{"formula": "GaNb3O9", "sg": "Pmc21", "case": "(110) slab, top layer 2 O, then Ga and O, from the bulk band edges", "xc": "HSE06", "surface ionization energy [eV]": 8.49}
{"formula": "Y3MgFe", "sg": "C2/m", "xc": "r2SCAN", "states at the Fermi level per eV per atom of its element (Y 4d)": 0.90, "states at the Fermi level per eV per atom of its element (Fe 3d)": 0.39}
{"formula": "Ge4Se3S", "sg": "Pmn21", "xc": "r²SCAN + SOC", "remark": "The undoped crystal's own electrons and holes change the coefficient by 10 μV/K or more up to 10¹⁸ per cm³ at 900 K, and the second set's often at heavier doping and lower temperature too. Those values hang on the gap, and on giving electrons and holes the same relaxation time. r2SCAN usually makes a gap too narrow. HSE06 gives these bands a gap of 1.11 eV", "undoped Seebeck coefficient (600 K) [μV/K]": 100, "undoped Seebeck coefficient (900 K) [μV/K]": 52}
{"formula": "Ag2TiS3", "sg": "P31m", "xc": "r²SCAN+rVV10", "net magnetic moment [μB/atom]": 0.00}
{"formula": "Zr6O11", "sg": "Pmm2", "xc": "HSE06 + SOC", "undoped Seebeck coefficient (a, 600 K) [μV/K]": 246, "undoped Seebeck coefficient (a, 900 K) [μV/K]": 118, "undoped Seebeck coefficient (b, 600 K) [μV/K]": -260, "undoped Seebeck coefficient (b, 900 K) [μV/K]": -121}
{"formula": "L12 TiPt3", "sg": "Pm-3m", "case": "Y_Ti, 1 in 8", "xc": "optB88-vdW", "remark": "doubtful: it includes the strain energy of another functional's geometry", "substitution energy [eV]": -0.89}
{"formula": "MgHgTe2", "sg": "R3m", "case": "Zn_i", "xc": "the study of a defect (r²SCAN+rVV10, against HSE06's band edges)", "defect's formation energy in mid-gap, under the growth that favours it [eV]": 0.95, "interstitial's formation energy in mid-gap, from its element [eV]": 0.20}
{"formula": "Mg2Pt2Zn3", "sg": "C2/m", "xc": "r2SCAN", "field gradient Vzz (Mg) [×10²¹ V/m²]": -1.47, "field gradient's asymmetry (Mg)": 0.54, "quadrupole coupling size (Mg) [MHz]": 7.06, "highest NQR line (Mg) [MHz]": 2.01}
{"formula": "Zr5S2", "sg": "C2/c", "case": "(201) slab", "xc": "r2SCAN", "surface energy [J/m2]": 1.59}
{"formula": "HgS2O7", "sg": "P21/c", "xc": "r2SCAN", "volume [Å³/atom]": 14.1}
{"formula": "Li4Ba3SrP4", "sg": "C2/m", "xc": "PBEsol", "formation energy [eV/atom]": -0.96}
{"formula": "Ag2TeS", "sg": "Cmc21", "case": "electrons", "xc": "HSE06 + SOC", "Seebeck coefficient at 300 K (doping 1e+18 per cm³) [μV/K]": -30, "Seebeck coefficient at 300 K (doping 1e+19 per cm³) [μV/K]": -36, "Seebeck coefficient at 300 K (doping 1e+20 per cm³) [μV/K]": -61, "Seebeck coefficient at 300 K (doping 1e+21 per cm³) [μV/K]": -23}
{"formula": "BiSb3Te6", "sg": "R3m", "xc": "HSE06 + SOC", "undoped Seebeck coefficient (300 K) [μV/K]": 135, "undoped Seebeck coefficient (600 K) [μV/K]": 78}
{"formula": "Ti2NbZn", "sg": "I4/mmm", "xc": "PBEsol+DMFT", "largest lasting moment of a d shell in the paramagnet [μB]": 0.197, "largest instantaneous moment of a d shell [μB]": 1.773, "mass enhancement of the quasiparticles": 1.208}
{"formula": "Ta2Mo4Ga3C3", "sg": "C2/c", "xc": "r2SCAN", "states at the Fermi level per eV per atom of its element (Ta 5d)": 0.65, "states at the Fermi level per eV per atom of its element (Mo 4d)": 1.20, "states at the Fermi level per eV per atom of its element (Ga 4s)": 0.057, "states at the Fermi level per eV per atom of its element (Ga 4p)": 0.18, "states at the Fermi level per eV per atom of its element (C 2p)": 0.13}
{"formula": "Y2InC", "sg": "P63/mmc", "xc": "r2SCAN", "colour CIELAB (L*)": 73, "colour CIELAB (a*)": 0.00, "colour CIELAB (b*)": 10, "colour CIELAB (C*)": 10}
{"formula": "Hf2Co2Ir2GaAl", "sg": "P-4m2", "case": "(100) slab, top layer HfCoIrAl, then HfCoIrGa", "xc": "r2SCAN", "work function [eV]": 4.41}
{"formula": "Pd3V2S8", "sg": "P-3m1", "case": "holes", "xc": "r²SCAN + SOC", "remark": "The undoped crystal's own electrons and holes change the coefficient by 10 μV/K or more up to 10¹⁹ per cm³ at 900 K, and the second set's often at heavier doping and lower temperature too. Those values hang on the gap, and on giving electrons and holes the same relaxation time. r2SCAN usually makes a gap too narrow. HSE06 gives these bands a gap of 1.71 eV", "Seebeck coefficient at 600 K (doping 1e+18 per cm³) [μV/K]": 756, "Seebeck coefficient at 600 K (doping 1e+19 per cm³) [μV/K]": 559, "Seebeck coefficient at 600 K (doping 1e+20 per cm³) [μV/K]": 362, "Seebeck coefficient at 600 K (doping 1e+21 per cm³) [μV/K]": 174}
{"formula": "Hf2Co5AlB2", "sg": "P4/mbm", "xc": "r2SCAN", "states at Fermi level with spin-orbit coupling [per eV per atom]": 0.27, "cohesive energy with spin-orbit coupling [eV/atom]": 5.67}
{"formula": "Sc3Ni", "sg": "Pnma", "case": "(010) surface, no spin", "xc": "r2SCAN", "work function [eV]": 3.07}
{"formula": "MnTaS4", "sg": "C2/m", "xc": "HSE06", "calculated band gap [eV]": 0.00}
{"formula": "Sr2VF6", "sg": "P21/c", "xc": "r²SCAN+U", "quadrupole coupling size (V) [MHz]": 1.97, "highest NQR line (V) [MHz]": 0.404}
{"formula": "Pd5BiTe", "sg": "P4/mmm", "xc": "r2SCAN", "elastic constant (C11) [GPa]": 156, "elastic constant (C12) [GPa]": 97.8, "elastic constant (C13) [GPa]": 119, "elastic constant (C33) [GPa]": 143, "elastic constant (C44) [GPa]": 37.2, "elastic constant (C66) [GPa]": 6.1}
{"formula": "Y2RuSn", "sg": "P4/mmm", "xc": "r2SCAN", "bulk modulus [GPa]": 80}
{"formula": "Rb2MnCl5", "sg": "I4mm", "xc": "r²SCAN+U+rVV10", "electron density of states mass [m_e]": 4.0, "effective density of conduction states at 300 K [per cm³]": 2e+20, "distance to the next conduction band of its spin [eV]": 4.17, "distance to the conduction bottom of the other spin [eV]": 2.42, "hole mass [m_e]": 2.1, "hole density of states mass [m_e]": 1.4}
{"formula": "PtTiNb2S8", "sg": "P3m1", "case": "S_i[0], 36-atom cell", "xc": "PBEsol", "density of states within about 0.4 eV of the Fermi level [states/eV per atom]": 0.376}
{"formula": "Pd3Au3In", "sg": "R-3m", "xc": "r2SCAN", "interband ε2 (3 eV)": 9.5, "interband ε2 (5 eV)": 5.4}
{"formula": "RaTi(AsO4)2", "sg": "C2/m", "xc": "r2SCAN", "distance to the next valence band [eV]": 0.01}
{"formula": "MnIrSi", "sg": "P-62m", "xc": "r2SCAN", "largest atomic moment [μB]": 3.78, "magnetisation [T]": 1.09, "size of the spin polarisation at Fermi level [%]": 38, "lead of parallel spins over the best other order [meV per magnetic atom]": 14, "observed": "MnIrSi (Pnma): ordered moment = 3.8 μB (for Mn, non-collinear cycloidal magnetic structure, neutron scattering)"}
{"formula": "KAgZrTeSe2", "sg": "P21/m", "xc": "r²SCAN+rVV10", "interband onset [eV]": 1.24, "sunlight absorbed by an opaque piece [%]": 70, "daylight through a 10 nm film [%]": 44, "width of hyperbolic range [eV]": 0.00, "mean interband ε2 from 800 to 2500 nm": 0.85}
{"formula": "Ni2VBO6", "sg": "Pnma", "xc": "r²SCAN+U", "electrons per atom (filled shells, O 2p)": 4.9, "band centre from the valence band top (filled shells, O 2p) [eV]": -3.51}
{"formula": "Y2Sc3InN6", "sg": "P4mm", "xc": "DD-RSH-CAM", "calculated widest gap near the Fermi level [eV]": 1.363, "calculated gap between filled and empty levels [eV]": 1.363}